Simulation summary

HSE gives a Zn-on-Al substitution adjacent to a La-on-Al substitution (Zn(Al)–La(Al)) in sapphire (Al2O3) (remark: La_Al–Zn_Al(+3) may not be converged; the host may rearrange around La_Al–Zn_Al(+2); the host may rearrange around La_Al–Zn_Al(+3)) a (3+/2+) defect level above the top of the valence band of 0.04 eV and a (3+/2+) defect level below the bottom of the conduction band of 8.06 eV.
vdW-DF-C09 predicts that Y2Rh (Fm-3m, #225) has a B0 of 81 GPa.
DD-RSH-CAM gives Pb on Bi's site in gamma-BiB3O6 (P21/c) a (1+/0) defect level above the top of the valence band of 0.95 eV, a (1+/0) defect level below the bottom of the conduction band of 5.11 eV, a (0/1-) defect level above the top of the valence band of 1.66 eV and a (0/1-) defect level below the bottom of the conduction band of 4.40 eV.
r2SCAN+rVV10 predicts that HfS3 (P21/m, #11) has an electron effective mass m* of 0.66 m0.
r²SCAN predicts that the Sr3GaN3(10-10) surface (P63/m, #176) (outermost layer Sr, subsurface N and Sr, from the bulk band edges) has a surface IP of 3.0 eV.
r2SCAN+rVV10 predicts that KNd(SO4)2 (P-1, #2) has a B0 of 58 GPa.
r²SCAN gives VCrAl (C2/m, #12) an average volume per atom of 14 A^3/atom.
r2SCAN+rVV10 gives TiGe2 (010) on a ZnGeO3 (0001) substrate (remark: this method failed a lab check: work of separation) a work of separation of 0.90 J/m^2.
MACE-MPA-0 (machine-learned potential) gives VCu3 (I4/mmm) an average volume per atom of 13 A^3/atom.
r²SCAN predicts that Nb2CrMn3 (R-3m, #166) has a bulk resistivity times mean free path along the axis where the product is largest of 15.1 ×10⁻¹⁶ Ω m² and a transport spin polarization of -12 %.
r2SCAN+rVV10 shifted to the HSE06 gap predicts that C26H24Cl6Ga2P2 (P-1, #2) has an E_onset (direct absorption, α = 1/μm) of 4.88 eV, a theoretical excess of the optical onset over the energy gap of 0.03 eV, an E_onset (direct absorption, α = 10/μm) of 4.90 eV, a direct absorption coefficient at 589 nm of 0.00 per μm and a photovoltaic efficiency limit of a 0.5 μm film from direct optical transitions of 0.0 %.
r2SCAN+rVV10 predicts that a-B0.25C0.48H0.27 (2.007 g/cc) (remark: a learned potential made the glass) has a vibrational specific heat (harmonic, T = 500 K) of 1.67 kJ/(kg K) and a vibrational specific heat (harmonic, T = 600 K) of 1.88 kJ/(kg K).
r²SCAN predicts that Mo2IrGe2 (P4/mbm, #127) has a D_calc of 11.57 g/cm³, a nearest-neighbor distance averaged over all atoms of 2.483 Å, a unit-cell parameter a of 6.203 Å, a length of lattice vector c of 3.948 Å and an average distance from the Mo site to its 15 nearest neighbors of 2.956 Å.
rMS-RPBEl predicts that ordered Ag4Al1.5Ga1.5 (Pm, #6) (Pm ordered phase, 42% dissimilar pairs) has a near-Fermi-level density of states (DOS, window half-width ≈ 0.4 eV) of 0.281 states/eV per atom.
r2SCAN shifted to the HSE06 gap with spin–orbit coupling gives LiBiPt2O4 (P4/nmm) an index of refraction at 589 nm for light polarized perpendicular to the c-axis of 4.05 and a RI at 589 nm (along c) of 3.57.
r2SCAN with spin–orbit coupling predicts that Mg3Sb2 (P-3m1, #164) (remark: The undoped crystal's own electrons and holes change the coefficient by 10 μV/K or more up to 10¹⁸ per cm³ at 600 K and up to 10¹⁹ at 900 K, and the second set's often at heavier doping and lower temperature too. Those values, of which some even have their sign reversed, hang on the gap, and on giving electrons and holes the same relaxation time. r2SCAN usually makes a gap too narrow. HSE06 gives these bands a gap of 0.48 eV) has an intrinsic Saa(300 K) of -610 μV K⁻¹, an intrinsic Saa(600 K) of -412 μV K⁻¹, an intrinsic Saa(900 K) of -330 μV K⁻¹, an intrinsic Seebeck coefficient along the c axis at 300 K of 228 μV K⁻¹, an intrinsic Seebeck coefficient along the c axis at 600 K of 73 μV K⁻¹ and an intrinsic Seebeck coefficient along the c axis at 900 K of 24 μV K⁻¹.
r²SCAN predicts that La5Mg2 (C2/m, #12) has a rigidity modulus of 17.8 GPa, a modulus of elasticity in tension of 44.0 GPa, a Poisson's coefficient ν of 0.24, a D_calc of 5.08 g/cm³, a K of 27.8 GPa and an elastic anisotropy (universal index) of 1.3.
LDA predicts that Sr2SnSe5 (P21212) has a formation energy of -1.2 eV atom⁻¹.
WC+SOC gives ordered ZnSe0.75Te0.25 (I-42m, #121) a hole eff. mass (directional harmonic avg.) of 0.163 m0.
r2SCAN+U+rVV10 gives Pb2Cu3O2(NO3)2(SeO3)2 (Cmc21, #36) a formation energy of -0.9 eV atom⁻¹.
EAM (force field) predicts that Ni4PdPt3 (I4/mmm, #139) has a minimum optical phonon frequency ω_min at the Γ point (imaginary modes negative) of 30.78 cm⁻¹.
HSE predicts that CaSnO3 (R-3, #148) has a HSE06 lattice thermal conductivity in the a direction at 300 K from the phonon BTE of 13.37 W/m-K, a b-axis lattice thermal conductivity at 300 K (HSE06, phonon BTE) of 13.37 W/m-K, a lattice thermal cond. κ_latt ∥ c (T = 300 K, HSE06, Boltzmann eq.) of 9.15 W/m-K, a MFP below which phonons contribute 50% of κ_lat at 300 K (HSE06, BTE) of 68.9 nm, an isotopically pure mean κL at 300 K (HSE06, BTE) of 12.15 W/m-K and a fractional four-phonon scattering rate Γ4/Γ_tot of heat-carrying phonons at 300 K from the HSE06 Boltzmann transport equation (BTE) of 3.1 %. Experimentally, CaSnO3 (Pnma) has a thermal conductivity of 0.03 W/(cm K), or 3 W/(m K) (337.4 K, specimen density 5.08 g/cm3, 0.57% water absorption, second run) and a thermal conductivity of 0.0333 W/(cm K), or 3.33 W/(m K) (ceramic, 338.6 K, sample density 5.08 g/cm3, water absorption 0.57%, longitudinal heat flow).
r2SCAN shifted to the HSE06 gap with spin–orbit coupling gives BiSBr (Pnma, #62) a theoretical excess of the optical onset over the energy gap of 0.12 eV, an E_onset (direct absorption, α = 10/μm) of 2.45 eV, a direct absorption coefficient at 589 nm of 1.9 per μm and a photovoltaic efficiency limit of a 0.5 μm film from direct optical transitions of 20.6 %.
r²SCAN predicts that CaFeBN (P4/nmm, #129) has a Ca 3d PDOS at EF (states/eV/Ca atom) of 0.076, a Fe 3d PDOS at EF (states/eV/Fe atom) of 0.71, a B 2p PDOS at EF (states/eV/B atom) of 0.13 and a N 2p PDOS at EF (states/eV/N atom) of 0.17.
GGA-PBEsol gives Nb6SbAl (Pm-3) (on the lattice of Nb6WAl) a near-Fermi-level density of states (DOS, window half-width ≈ 0.2 eV) of 1.331 states/eV per atom.
r2SCAN+rVV10 gives MoP2 (111) on a Ni3S2 (10-11) substrate a work of separation of 1.58 J/m^2, a shortest nearest-neighbour distance across the interface of 2.11 Å and a work function of MoP2 minus that of Ni3S2 of 0.16 eV.
r²SCAN predicts that Ni2GaSeS2 (P1, #1) (remark: may be too low, without LO-TO splitting) has a high-frequency edge of the phonon DOS of 369 cm⁻¹.
r2SCAN+rVV10 predicts that AgAl31Sb8As24 (R3m, #160) has a D_calc of 3.97 g/cm³, an energy relative to the most stable decomposition products of 64 meV per atom, a cohesive energy (E_coh) of 3.80 eV atom⁻¹ and a N(EF) of 0.10 per eV per atom.
LDA gives Rh2SnAs (P21/c, #14) (compare: mixture) a volume in the local-density approximation of 16.21 A^3/atom and an E_f (LDA) of -0.575 eV atom⁻¹.
GGA-PBEsol predicts that GdCuSTe (R-3m, #166) has a formation energy of -1.2 eV atom⁻¹.
r2SCAN with HSE06 band edges predicts that interstitial Zr in HfZrO4 (P-4m2) (remark: further charges may be stable) has a number of unpaired electrons per defect of charge +4 of 0.00, a number of unpaired electrons per defect of charge +3 of 1, a number of unpaired electrons per defect of charge +2 of 0.00, a number of unpaired electrons per defect of charge +1 of 1 and a number of unpaired electrons per defect of charge 0 of 0.00.
r²SCAN predicts that La2PtSi3 (Fmmm, #69) has a Si–Si nearest-neighbor distance of 2.38 Å, a shortest Pt–Si distance of 2.39 Å, a shortest La–Si distance of 3.24 Å and a shortest La–Pt distance of 3.27 Å.